DFT results

Formula  Symmetry  Theory  Result
PtZn7Ni  Fmm2  WC  unit cell volume (36 atoms) 472.4 Å³; volume per atom 13.12 Å³
WP (tungsten phosphide)  I4_1md  HISS+SOC  unit-cell volume (8 atoms) 113.0 Å³
DyFePd  Pnma  DFT-PBE  volume of the conventional unit cell 229.2 Å³; number of formula units Z 4; volume per atom 19.10 Å³
Mo8O15N  P1  DFT-PBEsol  conventional cell volume 261.1 Å³; number of formula units Z 1
In2AuAg  Fm-3m  LDA+SOC  cell volume V 308.9 Å³; number of atoms in the cell 16
NbMo  Cmmm  SCAN+rVV10  unit cell volume (Z = 2) 65.93 Å³
Cu9V4O18Cl2  P-1  r2SCAN+U  volume of the unit cell (Z = 1) 443.2 Å³
HfTiC2  P-6m2  DFT-PBEsol  cell volume V 43.88 Å³; number of formula units Z 1
CaGaC3  P6_3/mmc  DFT (r2SCAN)  volume of the unit cell (20 atoms) 277.8 Å³
Rb2Cd2OSe2  P-1  DFT (r2SCAN)  unit cell volume 191.6 Å³; number of formula units Z 1
Hf3Nb2N5  C2/m  DFT-PBEsol  unit cell volume 220.4 Å³; number of formula units Z 2
Ti4InN2S  P-6m2  DFT (r2SCAN)  conventional cell volume (Z = 1) 106.0 Å³
Zn7S2Te5  R3m  Stillinger-Weber (force field)  volume of the unit cell (hexagonal axes, Z = 3) 1086 Å³
BeBrCl  Ima2  PBEsol+D3  cell volume 277.3 Å³; number of atoms in the cell 12
Pt7Ni4  P-1  EAM (force field)  volume of the conventional unit cell 146.6 Å³; number of atoms in the cell 11
Ca2Mg3Ga  R-3m  DFT-PBEsol  volume of the conventional unit cell (hexagonal axes) 453.5 Å³; number of atoms in the cell 18